Simulation summary

When La2Pt4GaP3 in #115 is calculated with r2SCAN, the states at the Fermi level per eV per atom of its element (La 5d) is 0.35, the states at the Fermi level per eV per atom of its element (La 4f) is 0.096, the states at the Fermi level per eV per atom of its element (Pt 5d) is 0.27, the states at the Fermi level per eV per atom of its element (Ga 4s) is 0.094, the states at the Fermi level per eV per atom of its element (Ga 4p) is 0.28 and the states at the Fermi level per eV per atom of its element (P 3p) is 0.29.
When MnRh5Pt2 in I4/mmm is calculated with r2SCAN, the states at the Fermi level per eV per atom of its element (Mn 3d) is 0.58, the states at the Fermi level per eV per atom of its element (Rh 4d) is 1.29 and the states at the Fermi level per eV per atom of its element (Pt 5d) is 1.01.
When ScIr2Si4 in Pnma is calculated with r2SCAN, the states at the Fermi level per eV per atom of its element (Sc 3d) is 0.33, the states at the Fermi level per eV per atom of its element (Ir 5d) is 0.14 and the states at the Fermi level per eV per atom of its element (Si 3p) is 0.14.
When CaPdAu4 in F-43m is calculated with r2SCAN, the states at the Fermi level per eV per atom of its element (Ca 3d) is 0.15, the states at the Fermi level per eV per atom of its element (Pd 4d) is 0.17 and the states at the Fermi level per eV per atom of its element (Au 5d) is 0.056.
When LaGdOs2P2O2 in P4mm is calculated with r2SCAN, the states at the Fermi level per eV per atom of its element (O 2p) is 0.012.
When Rh4PtIn5 in #123 is calculated with r2SCAN, the states at the Fermi level per eV per atom of its element (Rh 4d) is 0.48, the states at the Fermi level per eV per atom of its element (Pt 5d) is 0.33, the states at the Fermi level per eV per atom of its element (In 5s) is 0.029 and the states at the Fermi level per eV per atom of its element (In 5p) is 0.18.
We ran r2SCAN on Ca4PdGa in C2/c and found that its states at the Fermi level per eV per atom of its element (Ca 3d) is 0.41, its states at the Fermi level per eV per atom of its element (Pd 4d) is 0.11, its states at the Fermi level per eV per atom of its element (Ga 4s) is 0.026 and its states at the Fermi level per eV per atom of its element (Ga 4p) is 0.84.
When LaFe4B in #191 is calculated with r2SCAN, the states at the Fermi level per eV per atom of its element (La 5d) is 0.44, the states at the Fermi level per eV per atom of its element (La 4f) is 0.071, the states at the Fermi level per eV per atom of its element (Fe 3d) is 0.56 and the states at the Fermi level per eV per atom of its element (B 2p) is 0.29.